Simulation summary

* InGa5As6 [R3, #146]: HSE06 hybrid DFT theoretical band gap Eg 1.10 eV